First-principles data

AuGa4PtSc2 [Amm2] by r2SCAN => energy above hull (E_hull) 0.0 meV/atom, E_coh 4.36 eV atom⁻¹, electronic DOS g(EF) 0.24 per eV per atom, unenhanced Sommerfeld coefficient γ 4.48 mJ/(mol K²), density 9.21 g/cm3, DFT+SOC formation energy -0.806 eV atom⁻¹
Zr5Si2Te [I4/mcm] by r2SCAN => energy above hull (E_hull) 0.0 meV/atom, E_coh 5.92 eV atom⁻¹, electronic DOS g(EF) 0.65 per eV per atom, unenhanced Sommerfeld coefficient γ 12.32 mJ/(mol K²), density 6.62 g/cm3, DFT+SOC formation energy -0.910 eV atom⁻¹
Fe2Mg3Sc2 [Cmmm] by r2SCAN => energy above hull (E_hull) 82 meV/atom, E_coh 3.22 eV atom⁻¹, electronic DOS g(EF) 0.42 per eV per atom, unenhanced Sommerfeld coefficient γ 6.86 mJ/(mol K²), density 3.27 g/cm3
Co5Al2SiB2 [P4/mbm] by r2SCAN => energy above hull (E_hull) 13 meV/atom, E_coh 5.20 eV atom⁻¹, electronic DOS g(EF) 0.31 per eV per atom, unenhanced Sommerfeld coefficient γ 7.2 mJ/(mol K²), density 6.78 g/cm3
Sc2Hf [Cm] by r2SCAN => energy above hull (E_hull) 43 meV/atom, E_coh 4.77 eV atom⁻¹, electronic DOS g(EF) 0.84 per eV per atom, unenhanced Sommerfeld coefficient γ 5.91 mJ/(mol K²), density 6.26 g/cm3, DFT+SOC formation energy 0.039 eV atom⁻¹
Ca2Ga4MgPd3 [P-4m2] by r2SCAN => energy above hull (E_hull) 67 meV/atom, E_coh 3.60 eV atom⁻¹, electronic DOS g(EF) 0.52 per eV per atom, unenhanced Sommerfeld coefficient γ 12.1 mJ/(mol K²), density 6.03 g/cm3
Co3PtSe8 [C2/m] by r2SCAN+rVV10 => energy above hull (E_hull) 49 meV/atom, E_coh 3.89 eV atom⁻¹, electronic DOS g(EF) 0.52 per eV per atom, unenhanced Sommerfeld coefficient γ 14.5 mJ/(mol K²), density 7.55 g/cm3, DFT+SOC formation energy -0.334 eV atom⁻¹
Y4In [C2/m] by r2SCAN => energy above hull (E_hull) 71 meV/atom, E_coh 4.00 eV atom⁻¹, electronic DOS g(EF) 0.79 per eV per atom, unenhanced Sommerfeld coefficient γ 9.30 mJ/(mol K²), density 5.21 g/cm3